[r2SCAN + SOC] Hg2SnSe4 in I-4, no. 82 (remark: The undoped crystal's own electrons and holes change the coefficient by 10 μV/K or more up to 10¹⁸ per cm³ at 600 K and up to 10¹⁹ at 900 K, and the second set's often at heavier doping and lower temperature too. Those values, of which some even have their sign reversed, hang on the gap, and on giving electrons and holes the same relaxation time. r2SCAN usually makes a gap too narrow. HSE06 gives these bands a gap of 0.91 eV): undoped Seebeck coefficient (300 K) = -628 μV/K, undoped Seebeck coefficient (600 K) = -329 μV/K, undoped Seebeck coefficient (900 K) = -218 μV/K
[HSE06 + SOC] Sb2SiTe4 in R-3m, no. 166: undoped Seebeck coefficient (300 K) = 59 μV/K
[HSE06 + SOC] 4H-SnSe2 in P63mc: undoped Seebeck coefficient (a, 600 K) = -640 μV/K, undoped Seebeck coefficient (a, 900 K) = -477 μV/K, undoped Seebeck coefficient (c, 600 K) = -407 μV/K, undoped Seebeck coefficient (c, 900 K) = -308 μV/K
[HSE06 + SOC] Sr6Si2NF in Fm-3m, no. 225: undoped Seebeck coefficient (300 K) = 20 μV/K, undoped Seebeck coefficient (600 K) = 67 μV/K, undoped Seebeck coefficient (900 K) = 66 μV/K
[r2SCAN + SOC] Cd2OS in Cm, no. 8 (remark: The undoped crystal's own electrons and holes change the coefficient by 10 μV/K or more up to 10¹⁸ per cm³ at 600 K and up to 10¹⁹ at 900 K, and the second set's often at heavier doping and lower temperature too. Those values, of which some even have their sign reversed, hang on the gap, and on giving electrons and holes the same relaxation time. r2SCAN usually makes a gap too narrow. HSE06 gives these bands a gap of 1.19 eV): undoped Seebeck coefficient (third, 300 K) = -924 μV/K, undoped Seebeck coefficient (third, 600 K) = -473 μV/K, undoped Seebeck coefficient (third, 900 K) = -325 μV/K
[r2SCAN + SOC] β-stannous selenide (remark: The undoped crystal's own electrons and holes change the coefficient by 10 μV/K or more up to 10¹⁸ per cm³ at 600 K and up to 10¹⁹ at 900 K, and the second set's often at heavier doping and lower temperature too. Those values hang on the gap, and on giving electrons and holes the same relaxation time. r2SCAN usually makes a gap too narrow. HSE06 gives these bands a gap of 0.45 eV): undoped Seebeck coefficient (c, 300 K) = 542 μV/K, undoped Seebeck coefficient (c, 600 K) = 384 μV/K, undoped Seebeck coefficient (c, 900 K) = 315 μV/K
[r2SCAN + SOC] CaCd2P2 in P-3m1, no. 164: undoped Seebeck coefficient (a, 900 K) = -417 μV/K, undoped Seebeck coefficient (c, 900 K) = 373 μV/K
[HSE06 + SOC] Sr3SnSe4 in Pmm2, no. 25: undoped Seebeck coefficient (a, 600 K) = -107 μV/K, undoped Seebeck coefficient (a, 900 K) = -76 μV/K, undoped Seebeck coefficient (b, 600 K) = -49 μV/K, undoped Seebeck coefficient (b, 900 K) = 41 μV/K, undoped Seebeck coefficient (c, 600 K) = -61 μV/K, undoped Seebeck coefficient (c, 900 K) = -40 μV/K
[r2SCAN + SOC] La3RhO6 in R-3, no. 148 (remark: The undoped crystal's own electrons and holes change the coefficient by 10 μV/K or more up to 10¹⁸ per cm³ at 900 K, and the second set's often at heavier doping and lower temperature too. Those values hang on the gap, and on giving electrons and holes the same relaxation time. r2SCAN usually makes a gap too narrow. HSE06 gives these bands a gap of 3.23 eV; The holes are so heavy that they may hop rather than move in bands, which the calculation assumes): undoped Seebeck coefficient (a, 900 K) = -656 μV/K, undoped Seebeck coefficient (c, 900 K) = -521 μV/K
[r2SCAN + SOC] YPSe3S in P-1: undoped Seebeck coefficient (900 K) = -291 μV/K
[HSE06 + SOC] SrLaCuTe2S in Cmcm, no. 63: undoped Seebeck coefficient (600 K) = -43 μV/K, undoped Seebeck coefficient (900 K) = -73 μV/K
[r2SCAN + SOC] CaPt3O6 in Cmmm (remark: The undoped crystal's own electrons and holes change the coefficient by 10 μV/K or more up to 10¹⁸ per cm³ at 300 K, up to 10²⁰ at 600 K and up to 10²⁰ at 900 K, and the second set's often at heavier doping and lower temperature too. Those values hang on the gap, and on giving electrons and holes the same relaxation time. r2SCAN usually makes a gap too narrow. HSE06 gives these bands a gap of 1.02 eV): undoped Seebeck coefficient (a, 300 K) = -551 μV/K, undoped Seebeck coefficient (a, 600 K) = -362 μV/K, undoped Seebeck coefficient (a, 900 K) = -304 μV/K, undoped Seebeck coefficient (b, 300 K) = -543 μV/K, undoped Seebeck coefficient (b, 600 K) = -401 μV/K, undoped Seebeck coefficient (b, 900 K) = -350 μV/K
[r2SCAN + SOC] AgGaSnTe4 in I-4, no. 82 (remark: The undoped crystal's own electrons and holes change the coefficient by 10 μV/K or more up to 10¹⁹ per cm³ at 900 K, and the second set's often at heavier doping and lower temperature too. Those values hang on the gap, and on giving electrons and holes the same relaxation time. r2SCAN usually makes a gap too narrow. HSE06 gives these bands a gap of 0.96 eV): undoped Seebeck coefficient (a, 300 K) = 379 μV/K, undoped Seebeck coefficient (a, 600 K) = 93 μV/K, undoped Seebeck coefficient (a, 900 K) = 39 μV/K, undoped Seebeck coefficient (c, 300 K) = -311 μV/K, undoped Seebeck coefficient (c, 600 K) = -183 μV/K, undoped Seebeck coefficient (c, 900 K) = -103 μV/K
[HSE06 + SOC] CuAlTeS in I2_12_12_1, no. 24: undoped Seebeck coefficient (900 K) = -456 μV/K